Simulation summary

formula, symmetry, case, theory, remark, result
UW4C4 (uranium tungsten carbide), #83, -, DFT (r2SCAN), -, mean net atomic charge of U from Bader analysis 1.82 e; mean net atomic charge of W from Bader analysis 1.19 e; mean net atomic charge of C from Bader analysis -1.65 e
Be2TeSe, #122, 300 K, DFT (r2SCAN), -, a-axis lattice thermal conductivity 42 W/mK; κL along b 42 W/mK; lattice thermal conductivity along the c axis 43 W/mK
Y3Ni4Ge4, Immm, -, DFT (r2SCAN), -, ε2 at 0.5 eV excluding the intraband (Drude) term 81; ε2 at 0.75 eV excluding the intraband (Drude) term 52; ε2 at 1 eV excluding the intraband (Drude) term 24; ε2 at 1.25 eV excluding the intraband (Drude) term 18; ε2 at 1.5 eV excluding the intraband (Drude) term 13; ε2 at 2 eV excluding the intraband (Drude) term 12
Bi2(SeO3)3, P21/c, "N on O's site, site 4e at 0.49 0.03 0.3", r2SCAN with HSE06 band edges, -, ε(+1/0) − Ev 0.73 eV; donor ionization energy (+1/0) 4.04 eV; acceptor ionization energy (0/-1) 1.54 eV; Ec − ε(0/-1) 3.24 eV
La3Ni2Si3 (lanthanum nickel silicide), #63, -, DFT (r2SCAN), "metallic, and in good metals electrons carry most of the heat", "Pugh's ratio B/G 2.09; longitudinal sound velocity 4.75 km/s; shear sound velocity 2.57 km/s; average sound velocity 2.86 km/s; Debye temp. 305 K; κph,min 0.70 W/mK"
Li2AgBiCl6 (lithium silver bismuth chloride), #146, -, DFT (r2SCAN), -, NN Li–Cl separation 2.47 Å; NN Ag–Cl separation 2.67 Å; NN Bi–Cl separation 2.71 Å
Sc4SbPTe2, #10, -, DFT (r2SCAN), -, real part of the relative permittivity at 633 nm 6.0; imaginary part of the relative permittivity at 633 nm 9.8
Mg4GeSi, #166, -, DFT (r2SCAN), -, "fraction of the positive contribution to thermal expansion canceled by modes with negative Grüneisen parameters at 300 K (r2SCAN) 0.00 %; orientationally averaged coefficient of linear thermal expansion αL at 300 K from fully quasiharmonic r²SCAN calculations 15.4 ×10⁻⁶ K⁻¹; largest principal thermal expansion coefficient at 300 K calculated with r2SCAN 14.5 ×10⁻⁶ K⁻¹; lowest linear thermal expansion coefficient in any direction at 300 K (r2SCAN) 14.5 ×10⁻⁶ K⁻¹; coefficient of linear thermal expansion α along the lowest-expansion axis (300 K, r²SCAN) 14.5 ×10⁻⁶ K⁻¹"
antifluorite Rh2P(111) on top of trigonal ZrSe2(0001), -, -, r2SCAN+rVV10, -, shortest interatomic distance across the interface 2.50 Å; interfacial dipole shift -0.57 eV
Ca-Ni-Sn compound CaNi4Sn2, #140, "neutral Ca vacancy defect, calcium-rich environment", DFT (r2SCAN), -, defect formation enthalpy ΔHf 2.92 eV
Pb(N3)Br, Pnma, -, DFT (r2SCAN), -, convex hull distance ΔE_hull 303 meV/atom; cohesive energy 3.73 eV/atom; ρ_calc 5.73 g/cc; DFT+SOC formation energy 0.035 eV/atom
Mg4Ir7Ge6 (magnesium iridium germanide), #229, -, DFT (r2SCAN), -, magnetization M 0.00 μ_B/atom
C13H15AlN2, #2, -, r2SCAN+rVV10, -, elastic stiffness C11 16.3 GPa; elastic stiffness C12 7.0 GPa; elastic stiffness C13 6.6 GPa; elastic stiffness C22 22.8 GPa; elastic stiffness C23 7.5 GPa; elastic stiffness C33 24.0 GPa
LiYC2N4, #60, mobile holes (h⁺), r2SCAN + spin-orbit coupling, -, thermoelectric power at 600 K and a carrier density of 1e+18 cm⁻³ 739 μV/K; thermoelectric power at 600 K and a carrier density of 1e+19 cm⁻³ 541 μV/K; thermoelectric power at 600 K and a carrier density of 1e+20 cm⁻³ 346 μV/K; thermoelectric power at 600 K and a carrier density of 1e+21 cm⁻³ 170 μV/K
La2ScAlO6, P21/c, -, DFT (r2SCAN), -, average Bader volume of La 17.5 Å^3; average Bader volume of Sc 7.8 Å^3; average Bader volume of Al 3.2 Å^3; average Bader volume of O 12.5 Å^3
Ba3Ti2O7, Fmm2, -, DFT (r2SCAN), -, "lowest zone-center optical phonon frequency (negative if imaginary) 79.05 1/cm; relative permittivity εr (electronic contribution, averaged over directions) 4.875; orientationally averaged refractive index in the long-wavelength limit 2.208"